{"formula": "Ba2Cu6As3", "sg": "P-62m", "xc": "r²SCAN", "average Bader charge of Ba [e]": 1.35, "average Bader charge of Cu [e]": 0.05, "average Bader charge of As [e]": -1.01}
{"formula": "CrB-type MnB", "xc": "r²SCAN", "average Bader charge of Mn [e]": 0.69, "average Bader charge of B [e]": -0.69}